Computed values

CoNi2Fe (space group P4/mmm) by PET-OMat-S (machine-learned potential) => unit-cell volume 44.00 Å³, number of atoms in the cell 4, volume per atom 11.00 Å³
PbSnHg2S2 (space group Pm, monoclinic) by GGA-PBEsol => volume of the unit cell (6 atoms) 154.9 Å³
RbKHgTe (space group F-43m) by r2SCAN meta-GGA => unit cell volume 607.1 Å³, number of atoms in the cell 16
BaSrAg2S2Se (space group Cm) by GGA-PBEsol => unit cell volume 360.8 Å³, number of atoms in the cell 14
Nb (space group Fm-3m) by GGA-PBE => unit cell volume (4 atoms) 74.96 Å³, volume per atom 18.74 Å³
Al4Co3Ni (space group P4/mmm, tetragonal) by optB88-vdW => volume of the conventional unit cell (Z = 1) 94.66 Å³
ZnHgSTe (space group R3m, rhombohedral) by vdW-DF2 => unit-cell volume (hexagonal axes) 370.4 Å³, number of formula units Z 3
CrN (space group P63/mmc) by PET-OMAD-S (machine-learned potential) => cell volume V 31.15 Å³, number of atoms in the cell 4
CoLuSi (space group P63mc, hexagonal) by r2SCAN meta-GGA => unit cell volume (6 atoms) 97.74 Å³
Cd7Mg8PbO16 (space group P-1, triclinic) by r2SCANh => cell volume (Z = 1) 363.5 Å³
Bi2Ba6PSe (space group P21/c, monoclinic) by r2SCAN+rVV10 => unit cell volume 863.0 Å³, number of formula units Z 2, volume per atom 43.15 Å³
CsSbSiS4 (space group P21, monoclinic) by GGA-PBE => volume of the unit cell 424.8 Å³, number of atoms in the cell 14
Fe2Mn2Ho2Si2BC (space group C2/m, monoclinic) by r2SCAN meta-GGA => volume of the conventional unit cell (Z = 2) 278.6 Å³
Al4Sc6N3 (space group P4/mmm, tetragonal) by r2SCAN meta-GGA => unit cell volume 200.2 Å³, number of atoms in the cell 13
Ag3RhLi4 (space group R-3m, rhombohedral) by GGA-PBEsol => unit cell volume (hexagonal axes) 332.2 Å³, number of formula units Z 3
LaFeRhSi2 (space group I-4m2) by r2SCAN meta-GGA => volume of the unit cell 172.5 Å³, number of atoms in the cell 10
NbO2 (space group C2/m, monoclinic) by r2SCAN meta-GGA => volume of the unit cell 324.8 Å³, number of atoms in the cell 24
Nb2TaC3 (space group Immm, orthorhombic) by PW91 => cell volume V (Z = 2) 135.6 Å³
SnCs2Cl4Br2 (space group I4/mmm, tetragonal) by PET-MAD-S 1.6 (machine-learned potential) => cell volume V (Z = 2) 602.0 Å³
Cd2STe (space group C2/m) by GGA-PBE => unit cell volume 608.2 Å³, number of atoms in the cell 24
AlNi6Te2 (space group I4mm, tetragonal) by r2SCAN meta-GGA => conventional cell volume (Z = 2) 257.9 Å³, volume per atom 14.33 Å³
PbMgCSe (space group R3m, rhombohedral) by GGA-PBEsol => unit cell volume (hexagonal axes) 272.1 Å³, number of atoms in the cell 12, volume per atom 22.68 Å³
NaGe3 (space group Pm-3m) by rSCAN => volume of the conventional unit cell 76.74 Å³, number of formula units Z 1
calcite-type InBO3 by GGA-PBE => unit cell volume (hexagonal axes) 326.8 Å³, number of atoms in the cell 30